Computed values

compound	symmetry	case	lab value	theory	result
Ru$_3$Co$_2$Cu(010) surface	Amm2	5.2 Å thick	-	PBEsol	mean distance to the nearest neighbour 2.429 Å; distance between the film's outermost nuclei 3.912 Å; shortest distance between two atoms 2.372 Å
Cd$_4$SSe$_3$	R$\bar{3}$m	-	-	r²SCAN	lowest optical phonon at the zone centre (negative if imaginary) -44.45 cm⁻¹
ZnHg$_4$Se$_4$Te	I$\bar{4}$m2	-	-	PBEsol	volume 28 Å³ per atom
NaInSi$_2$O$_6$	C2/c	-	-	Boltzmann equation in r2SCAN	share of the lattice thermal conductivity that is tunnelling between modes at 300 K by the Boltzmann equation in r2SCAN 10.79 %; ratio of the best direction's lattice thermal conductivity to the worst's at 300 K by the Boltzmann equation in r2SCAN 1.97; lattice thermal conductivity in r2SCAN at 300 K in the worst direction 3.29 W/(m K); mean width of the phonons, as a share of their frequency, at 300 K by the Boltzmann equation in r2SCAN 2.47 %; mean lattice thermal conductivity at 300 K by the Boltzmann equation in r2SCAN 4.50 W/(m K)
BN	Pbam	-	BN (phase not stated): formation enthalpy -254.4 kJ/mol, or -1.318 eV/atom (298 K)	HSE06+D3	formation energy -1.3 eV per atom
CaMnOSe	Pnma	-	-	r²SCAN	electron mass (along c) 0.50 m_e; electron mass (along a) 0.59 m_e; electron mass (along b) 0.67 m_e
Sr$_8$RhSi$_2$O$_{14}$	C2	T = 300 K	-	r²SCAN	median free path (heat carriers) 3.0 nm; median speed (heat carriers) 2.3 km/s; median lifetime (heat carriers) 1.6 ps
Mg$_2$Pt$_3$Ge$_2$	R3m	-	-	r²SCAN	width of hyperbolic range 0.00 eV; mean interband ε2 from 800 to 2500 nm 40